| compound | symmetry | theory | bulk modulus K [GPa] |
|---|---|---|---|
| CdCu2Nd2 | P4/mbm | r2SCAN meta-GGA | 66 |
| Zn2Au3Mg | P4/mmm | r2SCAN meta-GGA | 117 |
| AuSr2Sb | Fm-3m | r2SCAN+rVV10 | 43 |
| Al6IrSi2 | P-62m | r2SCAN meta-GGA | 109 |